Simulation summary

Calculations on Th (100) [Fm-3m] grown on PrOBr (001) [P4/nmm] with r2SCAN+rVV10 (remark: this method failed a lab check: work of separation) yield a work of separation of 0.47 J/m².

Calculations on Ti<sub>3</sub>C<sub>2</sub>N [I4/mmm] with DFT (PBEsol) yield a lowest optical phonon at the zone centre (negative if imaginary) of 258.2 cm⁻¹, a resistivity from phonons at 300 K (in the basal plane) of 14.38 μΩ cm, a resistivity from phonons at 300 K (along c) of 12.97 μΩ cm, an electron-phonon coupling constant λ of 0.382 and an electrons' mean free path at 300 K of 8.993 nm.